Computed values

When K3SrCm2O6 (space group C2/m) is calculated with r2SCAN, the energy above the ground-state hull is 0.0 meV per atom, the cohesive energy of the solid is 4.99 eV/atom, the electronic density of states at the Fermi level N(EF) is 0.24 per eV per atom, the γ_bare is 0.70 ×10⁻⁴ k_B/K per atom, the ρ_calc is 6.35 g/cc and the total magnetization is 0.00 μB per formula unit. We ran PBEsol+DMFT on Zr2Cr3Ir (space group R-3m) and found that its electronic heat capacity coefficient is 19.890 mJ/(mol K²). We ran r2SCAN on La6YIn (space group P4/mmm) and found that its energy above the ground-state hull is 27 meV per atom, its cohesive energy of the solid is 3.93 eV/atom, its electronic density of states at the Fermi level N(EF) is 0.99 per eV per atom, its γ_bare is 18.64 mJ/(mol K²) and its ρ_calc is 6.14 g/cc. We ran PBEsol+DMFT on ordered Hf0.25Zr0.25Ti0.5Ge0.5Si1.5 (space group C2, #5) and found that its electronic heat capacity coefficient is 2.823 mJ/(mol K²). When ZnRh4La2Si3 (space group P-4m2, #115) is calculated with r2SCAN, the energy above the ground-state hull is 38 meV per atom, the cohesive energy of the solid is 5.51 eV/atom, the electronic density of states at the Fermi level N(EF) is 0.64 per eV per atom, the γ_bare is 15.1 mJ/(mol K²) and the ρ_calc is 7.87 g/cc. We ran PBEsol+DMFT on Nb4N5 (space group I4/m) and found that its electronic heat capacity coefficient is 4.410 mJ/(mol K²). When CoNiLa2O6 (space group R-3, #148) is calculated with r2SCAN+U, the vibrational entropy S_vib at T = 50 K is 14 J/(mol K), the vibrational entropy S_vib at T = 100 K is 54 J/(mol K), the vibrational entropy S_vib at T = 200 K is 140 J/(mol K), the vibrational entropy S_vib at T = 298 K is 214 J/(mol K), the vibrational entropy S_vib at T = 600 K is 369 J/(mol K) and the vibrational entropy S_vib at T = 1000 K is 492 J/(mol K). We ran PBEsol+DMFT on VCaNO2 (space group I4/mcm, #140) (on the lattice of CaTaNO2) and found that its electronic heat capacity coefficient is 0.795 mJ/(mol K²). When Y2BaGe3O10 (space group P2_1/m, #11) is calculated with r2SCAN, the vibrational entropy S_vib at T = 50 K is 29 J/(mol K), the vibrational entropy S_vib at T = 100 K is 96 J/(mol K), the vibrational entropy S_vib at T = 200 K is 229 J/(mol K), the vibrational entropy S_vib at T = 298 K is 338 J/(mol K), the vibrational entropy S_vib at T = 600 K is 574 J/(mol K) and the vibrational entropy S_vib at T = 1000 K is 768 J/(mol K). When LaAg2IrO6 (space group P21/c) is calculated with r2SCAN, the energy above the ground-state hull is 89 meV per atom, the cohesive energy of the solid is 4.62 eV/atom, the electronic density of states at the Fermi level N(EF) is 0.40 per eV per atom, the γ_bare is 9.5 mJ/(mol K²), the ρ_calc is 7.92 g/cc and the spin-orbit-corrected formation energy per atom is -1.249 eV/atom. We ran r2SCAN on Ba8RhPd3 (space group C222) and found that its energy above the ground-state hull is 10 meV per atom, its cohesive energy of the solid is 3.23 eV/atom, its electronic density of states at the Fermi level N(EF) is 0.59 per eV per atom, its γ_bare is 16.8 mJ/(mol K²) and its ρ_calc is 4.66 g/cc. When C4H2N3O4Rb (space group P21/c) is calculated with r2SCAN+rVV10, the vibrational entropy S_vib at T = 50 K is 29 J/(mol K), the vibrational entropy S_vib at T = 100 K is 76 J/(mol K), the vibrational entropy S_vib at T = 200 K is 153 J/(mol K), the vibrational entropy S_vib at T = 298 K is 211 J/(mol K), the vibrational entropy S_vib at T = 600 K is 357 J/(mol K) and the vibrational entropy S_vib at T = 1000 K is 498 J/(mol K).